At the MACE-MPA-0 (machine-learned potential) level, ZrHf2NbN4 in Cmmm shows a conventional cell volume of 186.0 Å³, a number of atoms in the cell of 16 and a volume per atom of 11.63 Å³.
According to r²SCAN, copper nickel oxide (Cu3Ni2O5) in P1, triclinic has a cell volume V (Z = 1) of 95.30 Å³.